Computed values

According to PBEsol, zinc-blende CdTe [F-43m] (+1.6% uniaxial strain along [110]) has a density of 5.798 g/cm³, a mean distance to the nearest neighbour of 2.813 Å, a shortest distance from Cd to its first shell of neighbours of 2.813 Å, a longest distance from Cd to its first shell of neighbours of 2.819 Å and a mean transverse strain of -0.552 %. Measurements on unstrained CdTe (F-43m) find a density of 5.9 g/cm³ (298 K).